Simulation summary

We ran HSEsol on tetragonal MgHfN2 (No. 141) and found that its formation energy is -1.65 eV per atom. We ran MS1 on cubic RuPdAs (No. 216) and found that its formation energy is -0.27 eV per atom. When Ba2Pb4HfO8 (I4/mmm) is calculated with DFT (LDA) (remark: doubtful: it includes the strain energy of another functional's geometry), the formation energy is -2.20 eV per atom. When rhombohedral RbLi2Sb (No. 166) is calculated with DFT-r2SCAN, the formation energy is -0.70 eV per atom. We ran DFT-r2SCAN on orthorhombic LaIr2Al3 (No. 63) and found that its formation energy is -0.93 eV per atom. When C10H11AuIN3 (P-1) is calculated with r2SCAN+rVV10, the formation energy is -0.01 eV per atom. We ran DFT-r2SCAN on trigonal Al2N (No. 143) and found that its formation energy is -1.00 eV per atom. We ran r2SCAN+rVV10 on orthorhombic Y3Sn5Bi2 (No. 65) and found that its formation energy is -0.57 eV per atom.